DFT results

crystal	symmetry	system	functional	surface electron affinity [eV]
BaAg2HfSe4	I222	(100) surface, 10.0 Å film	r²SCAN	4.76